DFT results

Compound & Space group & Functional & Remark & Result \\
\hline
Co1 Mn1 Ni6 & P4/mmm & MACE-MPA-0 (machine-learned potential) & - & unit-cell volume (Z = 1) 89.79 Å³ \\
Pd1 Pt1 Ti6 & P4/mmm & SevenNet-0 (machine-learned potential) & - & unit cell volume (Z = 1) 130.1 Å³ \\
Mn2Ga3 & I4/mmm & r2SCAN & - & cell volume V (Z = 2) 145.4 Å³ \\
D03 triiron aluminide & - & PBEsol & - & unit cell volume (16 atoms) 181.4 Å³; volume per atom 11.34 Å³ \\
Mo3 Nb1 Ta1 Ti1 & Cmm2 & r2SCAN & - & unit cell volume (Z = 2) 197.3 Å³ \\
Cs4MgAs2 & R-3m & r²SCANh & - & unit-cell volume (hexagonal axes, 21 atoms) 1029 Å³ \\
P2 Pt1 S7 & C2 & rev-vdW-DF2 & - & unit cell volume (20 atoms) 496.4 Å³; volume per atom 24.82 Å³ \\
Ga1 In2 Lu1 O6 & R3 & r2SCAN & - & volume of the conventional unit cell (hexagonal axes) 362.6 Å³; number of formula units Z 3 \\
Au1 In1 Zr1 & P4$_{2}$/mmc & r2SCAN & - & cell volume V 140.6 Å³; number of formula units Z 2 \\
Ca3C3Se & P-6m2 & r2SCAN & - & cell volume V (Z = 1) 132.9 Å³ \\
manganic chloride & C2/m & r²SCAN+U+rVV10 & - & cell volume V 372.5 Å³; number of formula units Z 4 \\
Si3 Sn5 & Pm & r2SCAN & - & unit-cell volume 232.6 Å³; number of formula units Z 1 \\
Mg2 Po1 Te1 & I$\bar{4}$2d & HSE06+D3 & - & conventional cell volume (16 atoms) 535.2 Å³ \\
yttrium tritelluride & Cmcm & revPBE & it relaxed far from the starting structure & cell volume V (Z = 4) 613.9 Å³ \\
Hf1 Pd1 Si1 & P$\bar{6}$2m & r2SCAN & - & unit cell volume 144.6 Å³; number of atoms in the cell 9 \\
Ag1 Al1 Na4 Sn2 & C2/m & PBEsol & - & conventional cell volume 416.2 Å³; number of formula units Z 2 \\
Si3 Tc23 Ti3 & R3m & r2SCAN & - & volume of the conventional unit cell (hexagonal axes, 87 atoms) 1245 Å³ \\
Bi2 Se2 Te1 & R3m & r²SCAN+rVV10 & - & unit cell volume (hexagonal axes, Z = 3) 464.4 Å³ \\
P1 S2 Sc6 Te3 & C2/m & r2SCAN & - & unit cell volume (Z = 2) 516.5 Å³; volume per atom 21.52 Å³ \\
Nb1 O6 Pb2 Sc1 & Amm2 & LDA & - & unit-cell volume (Z = 2) 264.4 Å³ \\
CaCu5-type LaCo$_{5}$ & - & r2SCAN & - & volume of the unit cell (6 atoms) 87.75 Å³ \\
Au1 Cu1 Pd2 Sn4 & P$\bar{3}$m1 & r²SCAN+rVV10 & - & unit-cell volume (Z = 1) 160.1 Å³ \\
Ba2 O6 Pb1 Ti1 & P4/mmm & MACE-MPA-0 (machine-learned potential) & - & cell volume V 147.5 Å³; number of formula units Z 1 \\
Co2 Mg2 Pb1 & P4/mbm & r2SCAN & doubtful & cell volume (Z = 2) 179.2 Å³ \\